When La2NSeF (C2/m) (at 600 K) is calculated with DFT-r2SCAN, the intragranular κ_lat along the a axis (grain size 100 nm) is 0.89 W/mK, the intragranular κ_lat along the b axis (grain size 100 nm) is 2.2 W/mK and the phonon thermal conductivity in the c direction inside one 100 nm grain is 1.1 W/mK.
We ran DFT-r2SCAN on RuSi2 (Cmce) (at 600 K) and found that its intragranular κ_lat along the a axis (grain size 100 nm) is 7.8 W/mK, its intragranular κ_lat along the b axis (grain size 100 nm) is 6.7 W/mK and its phonon thermal conductivity in the c direction inside one 100 nm grain is 6.4 W/mK.
When Ca3PbH2 (Cmcm) (at 300 K) is calculated with DFT-r2SCAN, the intragranular κ_lat along the a axis (grain size 100 nm) is 1.4 W/mK, the intragranular κ_lat along the b axis (grain size 100 nm) is 1.1 W/mK and the phonon thermal conductivity in the c direction inside one 100 nm grain is 2.0 W/mK.
When Ca₈Bi₃Sb₃ (C2, monoclinic) (300 K) is calculated with r²SCAN+rVV10 (remark: metallic, and in good metals electrons carry most of the heat; the lattice part leaves out scattering by electrons, so may be too high), the intragranular κ_lat along the a axis (grain size 100 nm) is 0.82 W/mK, the intragranular κ_lat along the b axis (grain size 100 nm) is 0.79 W/mK and the phonon thermal conductivity in the c direction inside one 100 nm grain is 0.80 W/mK.
We ran r²SCAN+rVV10 on CaMg₂SbAs (P3m1, trigonal) (300 K) and found that its intragranular κ_lat along the a axis (grain size 100 nm) is 3.3 W/mK, its intragranular κ_lat along the b axis (grain size 100 nm) is 3.3 W/mK and its phonon thermal conductivity in the c direction inside one 100 nm grain is 2.4 W/mK.
We ran DFT-r2SCAN on Sr₄BiO₇ (P2₁, monoclinic) (300 K) and found that its intragranular κ_lat along the a axis (grain size 100 nm) is 1.3 W/mK, its intragranular κ_lat along the b axis (grain size 100 nm) is 1.1 W/mK and its phonon thermal conductivity in the c direction inside one 100 nm grain is 1.3 W/mK.
We ran r²SCAN+rVV10 on MoSeS (P-6m2, hexagonal) (300 K) and found that its intragranular κ_lat along the a axis (grain size 100 nm) is 29 W/mK, its intragranular κ_lat along the b axis (grain size 100 nm) is 29 W/mK and its phonon thermal conductivity in the c direction inside one 100 nm grain is 0.45 W/mK.
We ran DFT-r2SCAN on CaCuO2 (Cmmm) (at 300 K) and found that its intragranular κ_lat along the a axis (grain size 100 nm) is 5.2 W/mK, its intragranular κ_lat along the b axis (grain size 100 nm) is 5.6 W/mK and its phonon thermal conductivity in the c direction inside one 100 nm grain is 5.9 W/mK.